r2SCAN+rVV10 with HSE06 band edges run on BaCu2O2(001) (I4_1/amd) on a BaZrO3(100) (Pm-3m) substrate finished: valence band discontinuity ΔE_v (positive if higher in BaCu2O2) = 1.19 eV, conduction band discontinuity ΔE_c (positive if higher in BaCu2O2) = -0.90 eV
r2SCAN+rVV10 run on BaPdAs [P-6m2], (10-10) surface, ending in half a plane of Ba over Pd finished: vacuum work function = 2.35 eV
HSE06 + spin-orbit coupling run on BaAg2GeSeS3 [No. 8], electron transport finished: S (300 K, doping 1e+18 cm⁻³) = -301 μV K⁻¹, S (300 K, doping 1e+19 cm⁻³) = -127 μV K⁻¹, S (300 K, doping 1e+20 cm⁻³) = -34 μV K⁻¹
r2SCAN and r2SCAN+rVV10 run on Na2H2P2O6·6H2O [C2/c] finished: ε_s = 4.7